compound; symmetry; theory; remark; result; observed
Pt2VSSe5; P3m1; PBEsol+DMFT; -; electronic heat capacity coefficient γ 70.236 mJ/(mol K²); -
NiPt; P2/m; PBEsol+DMFT; -; electronic heat capacity coefficient γ 17.046 mJ/(mol K²); Pt0.5Ni0.5 (alloy, disordered fcc, Fm-3m): Sommerfeld coefficient 12.81 mJ/(mol K²) (polycrystal, disordered, low-temperature specific heat)
thortveitite-type Er2Si2O7; -; r2SCAN; -; "isochoric heat capacity (50 K) 31 J/(mol K); isochoric heat capacity (100 K) 77 J/(mol K); isochoric heat capacity (200 K) 145 J/(mol K); isochoric heat capacity (298 K) 187 J/(mol K); isochoric heat capacity (600 K) 242 J/(mol K); isochoric heat capacity (1000 K) 262 J/(mol K)"; -
AlGaFe; I4mm; PBEsol+DMFT; -; electronic heat capacity coefficient γ 1.350 mJ/(mol K²); -
BiMgCa2As; Cmc21; r2SCAN; -; "lowest optical phonon at the zone centre (negative if imaginary) 53.92 cm⁻¹; mean linear thermal expansion coefficient at 300 K 16.51 10⁻⁶/K; mean Grüneisen parameter at 300 K 1.417; heat capacity at constant pressure at 300 K 121.05 J/(mol K); entropy at 298.15 K 186.35 J/(mol K)"; -
Al6Zn2Ni; P-62m; PBEsol+DMFT; -; electronic heat capacity coefficient γ 6.300 mJ/(mol K²); -
Fe3N2; R-3c; PBEsol+DMFT; -; electronic heat capacity coefficient γ 29.835 mJ/(mol K²); -
FeSi5; I4/mcm; PBEsol+DMFT; -; electronic heat capacity coefficient γ 4.416 mJ/(mol K²); -
amorphous Hf74La26 oxynitride with 41% N; -; r²SCAN+rVV10; a learned potential made the glass; "vibrational entropy at 300 K 2.72 k_B per atom; zero-point energy 62.5 meV/atom"; -
Au10AgBa; Pmmm; r2SCAN; -; "energy above hull 36 meV/atom; cohesive energy 3.49 eV/atom; states at Fermi level 0.24 per eV per atom; unenhanced Sommerfeld coefficient 7.0 mJ/(mol K²); density 14.6 g/cm³; formation energy with spin-orbit coupling -0.232 eV/atom"; -
Pt2AgAu4; P1; r2SCAN; -; "energy above hull 30 meV/atom; cohesive energy 3.99 eV/atom; states at Fermi level 0.36 per eV per atom; unenhanced Sommerfeld coefficient 6.02 mJ/(mol K²); density 18.22 g/cm³; formation energy with spin-orbit coupling -0.003 eV/atom"; -
GaCd2AgSe4; Pm; r²SCAN+rVV10; -; "energy above hull 80 meV/atom; cohesive energy 3.00 eV/atom; states at Fermi level 0.06 per eV per atom; unenhanced Sommerfeld coefficient 1.04 mJ/(mol K²); density 5.57 g/cm³"; GaCd2AgSe4 (orthorhombic wurtzite superstructure): density 5.763 g/cm³ (calculated from lattice parameters)
AlSr3O4F; I4/mcm; r2SCAN; -; "isochoric heat capacity (50 K) 39.6 J/(mol K); isochoric heat capacity (100 K) 96.3 J/(mol K); isochoric heat capacity (200 K) 155.7 J/(mol K); isochoric heat capacity (298 K) 183.6 J/(mol K); isochoric heat capacity (600 K) 211.5 J/(mol K); isochoric heat capacity (1000 K) 219.6 J/(mol K)"; -
WSc2O5; C2/m; PET-MAD, harmonic, at constant volume, on a structure that the potential relaxed and DFT didn't; -; harmonic heat capacity at 298 K by a learned potential 152.8 J/(mol K); -
Ag2Ni3Y; P6/mmm; PBEsol+DMFT; -; electronic heat capacity coefficient γ 17.196 mJ/(mol K²); -
Ga2MnNb3C2; P3m1; r2SCAN; -; "energy above hull 72 meV/atom; cohesive energy 5.90 eV/atom; states at Fermi level 0.36 per eV per atom; unenhanced Sommerfeld coefficient 6.80 mJ/(mol K²); density 7.43 g/cm³"; -
ScInTe3; P3m1; r²SCAN+rVV10, harmonic; -; "zero-point energy by r2SCAN 22.2 meV per atom; vibrational entropy at 298 K by r2SCAN 216.5 J/(mol K)"; -
GaCo3Mn2; Cmmm; r2SCAN; -; "energy above hull 45 meV/atom; cohesive energy 4.08 eV/atom; states at Fermi level 0.43 per eV per atom; unenhanced Sommerfeld coefficient 6.06 mJ/(mol K²); density 8.36 g/cm³"; -
CuPt2Mg; Cmmm; r2SCAN; -; "energy above hull 33 meV/atom; cohesive energy 4.79 eV/atom; states at Fermi level 0.34 per eV per atom; unenhanced Sommerfeld coefficient 3.24 mJ/(mol K²); density 13.85 g/cm³; formation energy with spin-orbit coupling -0.513 eV/atom"; -
Pd3CoHf2Ge3; Amm2; PBEsol+DMFT; -; electronic heat capacity coefficient γ 12.870 mJ/(mol K²); -
GaLa4Ge2; I-42d; r2SCAN; -; "energy above hull 54 meV/atom; cohesive energy 4.56 eV/atom; states at Fermi level 1.02 per eV per atom; unenhanced Sommerfeld coefficient 16.80 mJ/(mol K²); density 6.18 g/cm³"; -
NaSn(C2O4)F·H2O; P-1; r²SCAN+rVV10; -; "isochoric heat capacity (50 K) 44 J/(mol K); isochoric heat capacity (100 K) 97 J/(mol K); isochoric heat capacity (200 K) 155 J/(mol K); isochoric heat capacity (298 K) 187 J/(mol K); isochoric heat capacity (600 K) 238 J/(mol K); isochoric heat capacity (1000 K) 264 J/(mol K)"; -
VNa2S2F; C2/m; PBEsol+DMFT; -; electronic heat capacity coefficient γ 11.760 mJ/(mol K²); -
La2Pt3GaGe4; P-4m2; r2SCAN; -; "energy above hull 13 meV/atom; cohesive energy 5.28 eV/atom; states at Fermi level 0.37 per eV per atom; unenhanced Sommerfeld coefficient 8.6 mJ/(mol K²); density 10.35 g/cm³; formation energy with spin-orbit coupling -0.939 eV/atom"; -